Calculated properties

crystal, space group, functional, result
La₃Ni₄Ga₄, #217, r²SCAN, unit cell volume (22 atoms) 416.7 Å³
Pm4N2S3, C2/m, r²SCAN, cell volume 420.3 Å³; number of formula units Z 2
NbV₂Cr, #12, PET-OMat-S (machine-learned potential), unit cell volume 114.0 Å³; number of formula units Z 2
TaW2Mo5, P42/mmc, r²SCAN, volume of the conventional unit cell 255.0 Å³; number of formula units Z 2
KEuFe₄As₄, #123, r²SCAN, cell volume V (10 atoms) 202.7 Å³; volume per atom 20.27 Å³
ZrIn, #129, r²SCAN, cell volume V 92.80 Å³; number of formula units Z 2
NdCo₉Si₂, #141, r²SCAN, cell volume V (Z = 4) 599.0 Å³
Co₂AgCu₄, #12, EAM (force field), unit cell volume 177.1 Å³; number of atoms in the cell 14
TiWAl, #63, vdW-DF2, volume of the unit cell 198.6 Å³; number of atoms in the cell 12; volume per atom 16.55 Å³
Na₂Li₂SrP₂, #166, PBEsol, "cell volume (hexagonal axes, Z = 3) 429.0 Å³"
C₃H₉ClSi, #11, PET-OMat-S+D3(BJ) (machine-learned potential), cell volume (28 atoms) 304.7 Å³
MgLa₂Al, #225, PBEsol, unit cell volume (16 atoms) 444.5 Å³
Pd₃Se₄, #12, PBEsol, conventional cell volume (14 atoms) 264.8 Å³; volume per atom 18.92 Å³
LaOsBr, #164, PBE, unit cell volume (6 atoms) 191.8 Å³
Sr₃PdSn₃Bi₂, #189, r²SCAN, conventional cell volume 271.5 Å³; number of atoms in the cell 9
In₄AlN₃P₂, #8, r²SCAN, unit cell volume (20 atoms) 355.1 Å³